{"compound": "strontium palladium oxide (Sr2PdO4)", "space_group": "Cmmm, No. 65", "method": "r2SCAN", "formation energy [eV/atom]": -1.98}
{"compound": "C12H12AgN3O3S", "space_group": "P-1, No. 2", "method": "r2SCAN + SOC", "energy separation of the spin-split valence bands [meV]": 0.00, "valence-band spin-splitting coefficient α [eV Å]": 0.00, "spin-orbit-induced spin splitting in the conduction band [meV]": 0.00, "SOC-induced spin-splitting parameter α (conduction band) [eV Å]": 0.00}
{"compound": "CuAl11 intermetallic", "space_group": "C2/m, No. 12", "system": "(100) facet, 14.5 Å thick film", "method": "PBEsol", "work function φ [eV]": 4.07}
{"compound": "Sc3MgO", "space_group": "Pm-3m", "method": "r2SCAN", "ħΩ_p [eV]": 2.8, "rms Fermi velocity [×10⁶ m/s]": 0.33, "total DOS at the Fermi level (both spins) [per eV per atom]": 0.51, "electron–phonon coupling constant λ": 0.21, "transport electron-phonon coupling constant": 0.21, "λtr-weighted median phonon energy [meV]": 26}
{"compound": "MgNiSiO4 olivine", "system": "calculated at 600 K", "method": "r2SCAN+U", "median speed of the phonons responsible for heat conduction along the easiest heat-flow direction [km/s]": 3.2, "median lifetime of phonons carrying heat along the best-conducting direction [ps]": 3.7}
{"compound": "sodium barium strontium antimonide (Na2BaSrSb2)", "space_group": "P-4m2, No. 115", "method": "r2SCAN", "calculated band gap [eV]": 1.64}
{"compound": "platinum boride (Pt3B2)", "space_group": "R-3c, No. 167", "system": "spin-orbit: if heavy", "method": "the Boltzmann equation for a metal (r2SCAN, scaled by Ziman's formula, with PBEsol's spin-orbit correction)", "ρph(77 K) from Ziman's formula (r2SCAN, with any SOC correction) [μΩ-cm]": 2.01}
{"compound": "ordered GeSe0.5Te0.5", "space_group": "P21/m, No. 11", "method": "GW (G₀W₀@PBE)", "remark": "doubtful: the k-points may have missed a band edge, or a crossing of bands", "calculated minimum direct band gap [eV]": 0.446}